| Formula | Symmetry | Case | Method | Remark | E_sol at the solubility limit [eV] | Solute-induced volume change [Å³ per solute atom] |
|---|---|---|---|---|---|---|
| Co2FeAl | Fm-3m | dilute S solute | r2SCAN meta-GGA | it replaces Al | 1.49 | 0.4 |